- Mg2OS (space group Pmmn): r2SCAN hole polaron binding energy (Fröhlich model) 202 meV, electron Fröhlich polaron binding energy 114 meV
- Zn2Mo3O8 (space group P63mc): r2SCAN hole polaron binding energy (Fröhlich model) 351 meV
- GeSi3O8 (space group #154): r2SCAN hole polaron binding energy (Fröhlich model) 820 meV, electron Fröhlich polaron binding energy 166 meV
- CaB4O7 (space group Pmn21): r2SCAN hole polaron binding energy (Fröhlich model) 568 meV, electron Fröhlich polaron binding energy 394 meV
- TcP3 (space group Pnma): r2SCAN hole polaron binding energy (Fröhlich model) 16 meV, electron Fröhlich polaron binding energy 15 meV